* HfZr2VS8 (space group C222): DFT-PBEsol cell volume 512.8 Å³, number of formula units Z 2